Simulation summary

## hexagonal Ba₂CuAgP₂ in P6̄m2
r2SCAN+rVV10 results
nearest-neighbour bond length d(Ag–P): 2.51 angstrom
nearest-neighbour bond length d(Cu–P): 2.51 angstrom
nearest-neighbour bond length d(Ba–Cu): 3.35 angstrom

## orthorhombic Y₅Cu₂Te₂ in Cmce
r2SCAN+rVV10 results
minimum Cu–Cu interatomic distance: 2.81 angstrom
nearest-neighbour bond length d(Y–Cu): 2.90 angstrom
nearest-neighbour bond length d(Y–Te): 3.15 angstrom

## cubic Fe₃Ge in Pm3̄n
DFT-r2SCAN results
minimum Fe–Fe interatomic distance: 2.31 angstrom
nearest-neighbour bond length d(Fe–Ge): 2.59 angstrom

## monoclinic Pt₂IrO₆ in C2/m
r2SCAN+rVV10 results
nearest-neighbour bond length d(Ir–O): 2.01 angstrom
nearest-neighbour bond length d(Pt–O): 2.01 angstrom

## La5Ge2C2 in Pbam
DFT-r2SCAN results
minimum C–C interatomic distance: 1.38 angstrom
nearest-neighbour bond length d(La–C): 2.42 angstrom
nearest-neighbour bond length d(La–Ge): 3.13 angstrom

## orthorhombic Ca₈Al₂Bi in Immm
DFT-r2SCAN results
minimum Ca–Ca interatomic distance: 3.20 angstrom
nearest-neighbour bond length d(Ca–Al): 3.25 angstrom
nearest-neighbour bond length d(Ca–Bi): 3.49 angstrom

## Sr2Au3Zn4Sn in P-4m2
DFT-r2SCAN results
nearest-neighbour bond length d(Au–Zn): 2.56 angstrom
nearest-neighbour bond length d(Zn–Sn): 2.71 angstrom
nearest-neighbour bond length d(Sr–Zn): 3.37 angstrom

## tetragonal AlVAsO₆ in P4₂nm
r2SCAN+U results
nearest-neighbour bond length d(As–O): 1.83 angstrom
nearest-neighbour bond length d(Al–O): 1.88 angstrom
nearest-neighbour bond length d(V–O): 1.91 angstrom